Computed values

Ni2IrSi in P4/mmm / r2SCAN / reflectance at a wavelength of 450 nm: 60 % / reflectance at a wavelength of 550 nm: 64 % / reflectance at a wavelength of 633 nm: 63 % / reflectance at a wavelength of 650 nm: 63 %
diamond-cubic germanium, complex formed by As at a substitutional site and Sb at a substitutional site / r2SCAN / minimum computed energy of the pair at 4.01 Å relative to the pair at its shortest separation (total charge +2): -0.18 eV / minimum computed energy of the pair at 4.71 Å relative to the pair at its shortest separation (total charge +2): -0.21 eV / minimum computed energy of the pair at 5.68 Å relative to the pair at its shortest separation (total charge +2): -0.24 eV
MnGeO in Imm2 / r2SCAN / mean phonon frequency ⟨ω⟩ for Mn atoms: 178 cm^-1 / mean phonon frequency ⟨ω⟩ for Ge atoms: 124 cm^-1 / mean phonon frequency ⟨ω⟩ for O atoms: 328 cm^-1
ordered In0.875Ga0.125P in F-43m, p-type transport / HSE06 with spin–orbit coupling / thermopower S with 1e+18 carriers/cm³ at 300 K: 508 μV K⁻¹ / thermopower S with 1e+19 carriers/cm³ at 300 K: 315 μV K⁻¹ / thermopower S with 1e+20 carriers/cm³ at 300 K: 149 μV K⁻¹ / thermopower S with 1e+21 carriers/cm³ at 300 K: 46 μV K⁻¹